Q: What does DFT (r2SCAN) give for orthorhombic Hf3 N6 P1 in Cmc2_1?
A: The energy above the hull (EAH) is 74 meV per atom, the cohesive energy (E_coh) is 6.54 eV/atom, the DOS at the Fermi level is 0.09 per eV per atom, the Sommerfeld parameter γ from the bare DOS at EF is 2.0 mJ/(mol K²), the density is 9.55 g/cc and the formation energy E_f calculated with spin–orbit coupling (SOC) is -1.414 eV/atom.

Q: What does DFT (r2SCAN) give for monoclinic C5 Hf6 O1 in C2/m?
A: The energy above the hull (EAH) is 0.0 meV per atom, the cohesive energy (E_coh) is 8.01 eV/atom, the DOS at the Fermi level is 0.18 per eV per atom, the Sommerfeld parameter γ from the bare DOS at EF is 5.2 mJ/(mol K²), the density is 12.81 g/cc and the formation energy E_f calculated with spin–orbit coupling (SOC) is -1.420 eV/atom.

Task: estimate the DFT (r2SCAN) result for Sr2CoPdIn4 in Amm2.
Answer: energy above the hull (EAH) 128 meV per atom, cohesive energy (E_coh) 3.20 eV/atom, DOS at the Fermi level 0.44 per eV per atom, Sommerfeld parameter γ from the bare DOS at EF 8.24 mJ/(mol K²) and density 6.71 g/cc

Task: estimate the DFT (r2SCAN) result for triclinic gold gallium antimonide Au4GaSb in P-1.
Answer: energy above the hull (EAH) 81 meV per atom, cohesive energy (E_coh) 3.19 eV/atom, DOS at the Fermi level 0.35 per eV per atom, Sommerfeld parameter γ from the bare DOS at EF 4.92 mJ/(mol K²), density 13.67 g/cc and formation energy E_f calculated with spin–orbit coupling (SOC) -0.009 eV/atom